HSE06 gives a (001)-oriented Rb4Fe2S5 surface (P-1, No. 2) (terminated by S over Rb, from the bulk band edges) a conduction band minimum below the vacuum level of 1.88 eV.
r2SCAN+U gives a (100)-oriented Fe(BF4)F surface (C2/c, No. 15) (terminated by F over F and FeBF, from the bulk band edges) a conduction band minimum below the vacuum level of 2.86 eV.
r²SCAN gives the (110) surface of ZnCN2 (I-42d) (ending in N over C, from the bulk band edges) a conduction band minimum below the vacuum level of 3.03 eV.
r2SCAN+rVV10 predicts that the (110) surface of RbPSe6 (Pca21) (ending in RbSe over 2 Se, from the bulk band edges) has a conduction band minimum below the vacuum level of 3.27 eV.
HSE06 gives a (100)-oriented Sn5TeSe4 surface (I4, No. 79) (terminated by Se over Sn, from the bulk band edges) a conduction band minimum below the vacuum level of 3.87 eV.
r2SCAN+rVV10 gives a (001)-oriented Ba2GeSb4S10 surface (P42/mbc, No. 135) (terminated by 2 S over Ba2Ge, from the bulk band edges) a conduction band minimum below the vacuum level of 4.31 eV.
r²SCAN predicts that a (112)-oriented barium squarate surface (I4/mcm, No. 140) (terminated by O over CO2, from the bulk band edges) has a conduction band minimum below the vacuum level of 2.76 eV.
HSE06 predicts that the (110) surface of MgZnO2 (Pna21) (ending in ZnO over MgO, from the bulk band edges) has a conduction band minimum below the vacuum level of 2.99 eV.
HSE06 gives a (0001)-oriented Bi6SnSe10 surface (R-3m, No. 166) (terminated by Se over Bi, Se, Bi, Se, Se, Bi, Se and Sn, from the bulk band edges) a conduction band minimum below the vacuum level of 5.04 eV.
HSE06 predicts that a (0001)-oriented thallium antimony ditelluride surface (R-3m, No. 166) (terminated by a half-occupied layer of Tl over Te, from the bulk band edges) has a conduction band minimum below the vacuum level of 3.38 eV.
HSE06 gives a (10-12)-oriented cuprous phosphate surface (P-3m1, No. 164) (terminated by 2 Cu (out of Cu2O2) over O, 2 O (out of Cu2O2) and Cu, from the bulk band edges) a conduction band minimum below the vacuum level of 3.68 eV.
r2SCAN+rVV10 predicts that a (101)-oriented AgCd2GaSe4 surface (I-42m, No. 121) (terminated by a half-occupied layer of Ag over Se, from the bulk band edges) has a conduction band minimum below the vacuum level of 4.84 eV.
PBEsol predicts that a (110)-oriented Ag2Cu3F8 surface (C2/m, No. 12) (10.2 Å slab) has a conduction band minimum below the vacuum level of 6.16 eV.
r²SCAN predicts that a (001)-oriented MgTi2O2(PO4)2 surface (P21/c, No. 14) (terminated by Ti over 2 O, from the bulk band edges) has a conduction band minimum below the vacuum level of 3.47 eV.
r²SCAN predicts that a (100) slab of Ag3(NO3)2(N3) (Cmc21, No. 36) (terminated by O over NO, from the bulk band edges) has a conduction band minimum below the vacuum level of 4.94 eV.
r²SCAN gives a (111)-oriented RbY3F10 surface (Fm-3m, No. 225) (terminated by 3 F over 3 F and RbY3, from the bulk band edges) a conduction band minimum below the vacuum level of 1.04 eV.
HSE06 predicts that a (11-20)-oriented BaBePH surface (P3m1, No. 156) (17.9 Å slab) has a conduction band minimum below the vacuum level of 1.91 eV.
HSE06 predicts that a (101)-oriented Cu2InGaTe4 surface (I-4, No. 82) (terminated by Cu over Te and Cu, from the bulk band edges) has a conduction band minimum below the vacuum level of 3.94 eV.
r²SCAN predicts that a (101)-oriented α-zinc diphosphide surface (P43212, No. 96) (terminated by Zn (out of ZnP) over P (out of ZnP) and P, from the bulk band edges) has a conduction band minimum below the vacuum level of 3.72 eV.
r²SCAN gives a (110)-oriented RbKBrI surface (P4/mmm, No. 123) (3.5 Å slab) a conduction band minimum below the vacuum level of 1.13 eV.
HSE06 predicts that a (010)-oriented Sr2Al6O11 surface (Pnnm, No. 58) (terminated by SrO2 over Sr, from the bulk band edges) has a conduction band minimum below the vacuum level of -0.45 eV.
HSE06 gives the Sn_S^{0} defect (next to 3 Sn) in a sheet of HfSn2S3Se3 (27-atom simulation cell) (remark: doubtful) a conduction band minimum below the vacuum level of 5.05 eV.
HSE06 gives a (100)-oriented Ag2S3 surface (Fdd2, No. 43) (6.0 Å slab) a conduction band minimum below the vacuum level of 4.42 eV.
r²SCAN predicts that a (100)-oriented α-Ca3Al2N4 surface (terminated by Ca over N, from the bulk band edges) has a conduction band minimum below the vacuum level of 0.94 eV.
sX-LDA predicts that a (10-10)-oriented Be3ZnCd2Se3Te3 surface (P31m, No. 157) (12.2 Å slab) has a conduction band minimum below the vacuum level of 3.66 eV.
r²SCAN gives a (100)-oriented CoCr2Se4 surface (C2/m, No. 12) (terminated by a half-occupied layer of Co over Se, from the bulk band edges) a conduction band minimum below the vacuum level of 3.94 eV.
HSE06 predicts that the (10-1) surface of ScAs3S6 (P21/m) (ending in As over S and S, from the bulk band edges) has a conduction band minimum below the vacuum level of 4.14 eV.
r2SCAN+rVV10 gives a (110)-oriented thallous thiocarbonate surface (C2/c, No. 15) (terminated by Tl over S, from the bulk band edges) a conduction band minimum below the vacuum level of 3.24 eV.
HSE06 predicts that a (12-1)-oriented palladium(II) disulfate surface (P21/c, No. 14) (terminated by a half-occupied layer of O over 2 O, a half-occupied layer of O and SO2, from the bulk band edges) has a conduction band minimum below the vacuum level of 5.38 eV.
HSE06 predicts that the (10-4) surface of BiN2F3 (P21/m) (ending in 3 F (out of BiN2F3) over BiN2 (out of BiN2F3) and BiN2F3, from the bulk band edges) has a conduction band minimum below the vacuum level of 2.46 eV.
HSE06 predicts that a (10-14)-oriented calcium nitride bromide surface (R-3m, No. 166) (terminated by Ca over NBr, from the bulk band edges) has a conduction band minimum below the vacuum level of 0.84 eV.
HSE06 gives a (10-10)-oriented cadmium(II) selenide surface (P63mc, No. 186) (terminated by CdSe over Cd2Se2, from the bulk band edges) a conduction band minimum below the vacuum level of 4.84 eV. When CdSe (wurtzite, P63mc) is measured, the surface electron affinity is 4.95 eV (300 K).